DFT results

NdS(100)/Sr2Ta2O7(010) junction
functional: r2SCAN+rVV10
remark: this method failed a lab check: work of separation
work of separation: 0.94 J/m²

trigonal GeO2(10-10)/ScAlN2(100) [wurtzite (11-20)] junction
functional: r2SCAN+rVV10
work of separation: 3.25 J/m²
shortest distance across: 1.78 Å
interface dipole: 0.881 eV